First-principles data

compound, space group, functional, result
Sr8Pt3Au5As8 (strontium platinum gold arsenide), Amm2, GGA-PBE, unit cell volume (48 atoms) 1202 Å³
TaSi (tantalum silicide), P213, PET-OMat-S (machine-learned potential), unit cell volume 127.9 Å³; number of formula units Z 4
wurtzite cadmium telluride, P63mc, PET-MAD-S 1.6 (machine-learned potential), unit cell volume (Z = 2) 140.9 Å³; volume per atom 35.23 Å³
potassium triniobate, Cmcm, r2SCAN meta-GGA, unit cell volume (48 atoms) 726.2 Å³